First-principles data

hexagonal CaAl$_{2}$O$_{4}$, valence-band holes by r²SCAN with spin–orbit coupling → Seebeck coefficient at 900 K (doping 1e+18 per cm³) 787 μV/K, Seebeck coefficient at 900 K (doping 1e+19 per cm³) 589 μV/K, Seebeck coefficient at 900 K (doping 1e+20 per cm³) 391 μV/K, Seebeck coefficient at 900 K (doping 1e+21 per cm³) 196 μV/K
monoclinic yttrium magnesium zirconium oxide (Y$_{2}$MgZrO$_{6}$) (No. 14), valence-band holes by r²SCAN with spin–orbit coupling → Seebeck coefficient at 900 K (doping 1e+18 per cm³) 837 μV/K, Seebeck coefficient at 900 K (doping 1e+19 per cm³) 638 μV/K, Seebeck coefficient at 900 K (doping 1e+20 per cm³) 441 μV/K, Seebeck coefficient at 900 K (doping 1e+21 per cm³) 247 μV/K
chalcopyrite BeSiN$_{2}$, electrons in the conduction band by HSE06 with spin–orbit coupling → Seebeck coefficient at 900 K (doping 1e+18 per cm³) -587 μV/K, Seebeck coefficient at 900 K (doping 1e+19 per cm³) -391 μV/K, Seebeck coefficient at 900 K (doping 1e+20 per cm³) -209 μV/K, Seebeck coefficient at 900 K (doping 1e+21 per cm³) -70 μV/K
orthorhombic scandium vanadium oxide (Sc$_{3}$VO$_{7}$) (No. 20), valence-band holes by r²SCAN with spin–orbit coupling → Seebeck coefficient at 900 K (doping 1e+18 per cm³) 777 μV/K, Seebeck coefficient at 900 K (doping 1e+19 per cm³) 579 μV/K, Seebeck coefficient at 900 K (doping 1e+20 per cm³) 383 μV/K, Seebeck coefficient at 900 K (doping 1e+21 per cm³) 201 μV/K
PdSi3P2 (P1), electrons by HSE06 with spin–orbit coupling → Seebeck coefficient at 900 K (doping 1e+18 per cm³) -85 μV/K, Seebeck coefficient at 900 K (doping 1e+19 per cm³) -212 μV/K, Seebeck coefficient at 900 K (doping 1e+20 per cm³) -160 μV/K
orthorhombic SiSeS (No. 46), valence-band holes by HSE06 with spin–orbit coupling → Seebeck coefficient at 900 K (doping 1e+18 per cm³) 746 μV/K, Seebeck coefficient at 900 K (doping 1e+19 per cm³) 548 μV/K, Seebeck coefficient at 900 K (doping 1e+20 per cm³) 349 μV/K, Seebeck coefficient at 900 K (doping 1e+21 per cm³) 152 μV/K
Cd5TeS4 (R3m), electrons by HSE06 with spin–orbit coupling → Seebeck coefficient at 900 K (doping 1e+18 per cm³) -146 μV/K, Seebeck coefficient at 900 K (doping 1e+19 per cm³) -195 μV/K, Seebeck coefficient at 900 K (doping 1e+20 per cm³) -75 μV/K
orthorhombic calcium iridium boride (CaIr$_{2}$B$_{2}$) (No. 70), valence-band holes by HSE06 with spin–orbit coupling → Seebeck coefficient at 900 K (doping 1e+18 per cm³) 21 μV/K, Seebeck coefficient at 900 K (doping 1e+19 per cm³) 21 μV/K, Seebeck coefficient at 900 K (doping 1e+20 per cm³) 23 μV/K, Seebeck coefficient at 900 K (doping 1e+21 per cm³) 35 μV/K
tetragonal strontium vanadium fluoride (SrV$_{2}$F$_{12}$) (No. 115), valence-band holes by r²SCAN with spin–orbit coupling (remark: The holes are so heavy that they may hop rather than move in bands, which the calculation assumes) → Seebeck coefficient at 900 K (doping 1e+18 per cm³) 965 μV/K, Seebeck coefficient at 900 K (doping 1e+19 per cm³) 767 μV/K, Seebeck coefficient at 900 K (doping 1e+20 per cm³) 569 μV/K, Seebeck coefficient at 900 K (doping 1e+21 per cm³) 374 μV/K
rhombohedral SiP$_{2}$Se$_{6}$ (No. 146), valence-band holes by r²SCAN with spin–orbit coupling (remark: The undoped crystal's own electrons and holes change the coefficient by 10 μV/K or more up to 10¹⁸ per cm³ at 900 K, and the second set's often at heavier doping and lower temperature too. Those values hang on the gap, and on giving electrons and holes the same relaxation time. r2SCAN usually makes a gap too narrow. HSE06 gives these bands a gap of 1.72 eV) → Seebeck coefficient at 900 K (doping 1e+18 per cm³) 779 μV/K, Seebeck coefficient at 900 K (doping 1e+19 per cm³) 631 μV/K, Seebeck coefficient at 900 K (doping 1e+20 per cm³) 433 μV/K, Seebeck coefficient at 900 K (doping 1e+21 per cm³) 237 μV/K
LaPdAs (P63/mmc), holes by r²SCAN with spin–orbit coupling (remark: The undoped crystal's own electrons and holes change the coefficient by 10 μV/K or more up to 10²⁰ per cm³ at 300 K, up to 10²⁰ at 600 K and up to 10²⁰ at 900 K, and the second set's often at heavier doping and lower temperature too. Those values, of which some even have their sign reversed, hang on the overlap, and on giving electrons and holes the same relaxation time. r2SCAN can close a real gap. HSE06 gives these bands no gap) → Seebeck coefficient at 900 K (doping 1e+18 per cm³) 7 μV/K, Seebeck coefficient at 900 K (doping 1e+20 per cm³) 16 μV/K, Seebeck coefficient at 900 K (doping 1e+21 per cm³) 43 μV/K
trigonal CsK$_{2}$Sc(PO$_{4}$)$_{2}$ (No. 164), electrons in the conduction band by HSE06 with spin–orbit coupling → Seebeck coefficient at 900 K (doping 1e+18 per cm³) -718 μV/K, Seebeck coefficient at 900 K (doping 1e+19 per cm³) -521 μV/K, Seebeck coefficient at 900 K (doping 1e+20 per cm³) -327 μV/K, Seebeck coefficient at 900 K (doping 1e+21 per cm³) -168 μV/K